Calculated properties

compound & space group & functional & remark & result \\
\hline
Cr$_{3}$Nb$_{7}$ & C2/m, no. 12 & SevenNet-l3i5 (machine-learned potential) & doubtful: it relaxed to a cell whose proportions differ from the given one's by over 8% & cell volume 336.0 Å³; number of formula units Z 2 \\
Al$_{4}$Co$_{2}$Cu & R$\bar{3}$m, no. 166 & MACE-MPA-0 (machine-learned potential) & - & cell volume (hexagonal axes, Z = 3) 275.1 Å³ \\
NbHfPbSrO6 & P4/nmm & r²SCAN & - & cell volume (Z = 2) 271.8 Å³ \\
Al$_{8}$LuZr$_{3}$ & P3m1, no. 156 & r2SCAN+D3(BJ) & - & cell volume 211.6 Å³; number of formula units Z 1 \\
NTi & P$\bar{6}$m2, no. 187 & GGA-PBEsol & - & cell volume (2 atoms) 19.11 Å³ \\
Pt3S2 & R32 & r²SCAN & - & cell volume (hexagonal axes, Z = 3) 256.2 Å³ \\
Al1 F6 Li1 Rb2 & #164 & HSE & - & cell volume (Z = 1) 152.1 Å³ \\
BeCu$_{2}$SnTe$_{4}$ & I$\bar{4}$, no. 82 & r2SCAN50+SOC & - & cell volume 430.0 Å³; number of formula units Z 2 \\
CHfN$_{4}$Sc$_{3}$Zr & I4mm, no. 107 & r²SCAN & - & cell volume (Z = 2) 235.2 Å³ \\
B$_{4}$Fe$_{2}$NiPd & Pm, no. 6 & MACE-MPA-0 (machine-learned potential) & - & cell volume (8 atoms) 68.05 Å³ \\
wurtzite AsIn & P6$_{3}$mc, no. 186 & GGA-PBEsol & - & cell volume 112.7 Å³; number of atoms in the cell 4 \\
AlBiS$_{3}$ & Ama2, no. 40 & r2SCAN+rVV10 & - & cell volume (Z = 4) 512.8 Å³; volume per atom 25.64 Å³ \\
PtSbSn & P2/m, no. 10 & r²SCAN & - & cell volume 142.3 Å³; number of formula units Z 2 \\
Cd3Hg4STe6 & R3m & GGA-PBEsol & - & cell volume (hexagonal axes, 42 atoms) 1388 Å³; volume per atom 33.05 Å³ \\
C3S2 & Cmce & r2SCAN+rVV10 & - & cell volume 409.8 Å³; number of formula units Z 4 \\
Cs$_{3}$I$_{9}$Y$_{2}$ & C2/c, no. 15 & r²SCAN & - & cell volume 2710 Å³; number of atoms in the cell 56 \\
ordered AlTe$_{0.25}$Se$_{0.5}$S$_{0.25}$ & P3m1, no. 156 & r2SCAN+rVV10 & - & cell volume (8 atoms) 205.3 Å³ \\
AlPd3 & R-3m & BEEF-vdW & - & cell volume (hexagonal axes, Z = 3) 182.4 Å³ \\
LiCuHfBr6 & R3 & optB88-vdW & - & cell volume (hexagonal axes, 27 atoms) 732.2 Å³ \\
PtIr3Ge2 & P-6m2 & GGA-PBEsol & - & cell volume (Z = 1) 86.57 Å³; volume per atom 14.43 Å³ \\
Au$_{3}$F$_{3}$O$_{3}$Te & R3, no. 146 & GGA-PBEsol & - & cell volume (hexagonal axes) 497.8 Å³; number of formula units Z 3 \\
Ag & - & SCAN & - & cell volume (4 atoms) 67.82 Å³ \\
Ca3Fe2O5Cl2 & I4/mmm & r2SCAN+U+rVV10 & - & cell volume (Z = 2) 340.8 Å³ \\
Nb2Rh3Pt3 & Pmmm & r²SCAN & - & cell volume 120.2 Å³; number of atoms in the cell 8 \\